Calculated properties

NiTi4S8 [C2/m]; DFT-r2SCAN; logarithmic volume derivative of the magnetic moment 2.57; inverse volume compressibility 62.7 GPa